Simulation summary

## Zn4B6O13 (space group I-43m), vacant B site (VB)
r2SCAN with HSE06 band edges results
0–0 transition energy for electron capture starting from charge state 0: 3.10 eV
classical electron capture barrier for charge state 0: 0.01 eV

## Np(PO4)F2 (space group Pmmn)
r2SCAN+rVV10 results
volume: 17 Å³ per atom

## CuZn2 (space group Cmcm)
r²SCAN results
NN Cu–Zn separation: 2.56 Å

## Pa3Rh3Sb4 (space group I-43d), C at the Sb position (CSb), under the most favorable growth conditions for the defect
r2SCAN with HSE06 band edges results
formation energy ΔE_f with the Fermi level at the center of the bandgap: 3.58 eV

## InSbF6 (space group C2/m), +2.25% shear, axes [100] and [010]
r2SCAN+D3(BJ)-ATM results
mean clamped-ion dielectric constant: 2.594
long-wavelength index of refraction (isotropic average): 1.611

## MnF4 (space group I41/a)
r2SCAN+U results
net magnetic moment μ: 0.0 Bohr magnetons per atom

## amorphous Se54As23Sb23
r2SCAN+rVV10 results
remark: a learned potential made the glass; this method failed its lab check; its conductivities tend to be low
Allen-Feldman thermal conductivity at 600 K: 0.160 W/m-K

## C14H36Cd2Cl8N6 (space group P-1)
r2SCAN+rVV10 results
V_zz at the Cd nucleus: 5.29 ×10²¹ V/m²
EFG asymmetry parameter η at the Cd site: 0.34

## Cs2Zn2O3 (space group C2/m)
r²SCAN results
volume: 19 Å³ per atom

## BaAg2SiSeS3 (space group P1)
r²SCAN results
highest polar LO phonon frequency: 534 cm-1

## La3AuSiSe7 (space group P63)
r2SCAN+rVV10 results
electron density-of-states effective mass: 1.3 m_0
conduction band effective density of states N_c at room temperature: 3.9e+19 cm^-3
energy difference between the first and second conduction bands: 0.40 eV
effective mass of holes: 1.3 m_0
hole DOS effective mass: 2.2 m_0
N_V (300 K): 8.2e+19 cm^-3

## C6H10N2O2 (space group P-1)
HSE results
theoretical energy band gap: 5.9 eV

## α-RuP4 (space group P21/c)
HSE results
theoretical minimum direct band gap: 1.62 eV
measured: band gap = 0.38 eV (r, CdP4 type, powder, 300 to 500 K, thermal gap, twice the resistivity activation energy, resistivity vs temperature)

## HfNiPdPt (space group Pmmm)
r²SCAN results
modulus of rigidity: 101 GPa
Young's modulus: 263 GPa
Poisson's ratio: 0.30
mass density: 15 g/cm^3
B: 214 GPa
A^U: 0.22

## SnSiGe2 (space group Pmc21), (010) surface, 7.1 Å film, hydrogen-capped
HSE results
theoretical energy band gap: 1.2 eV

## CaIrO3 (space group R-3)
r²SCAN results
NN Ir–O separation: 2.01 Å
NN Ca–O separation: 2.26 Å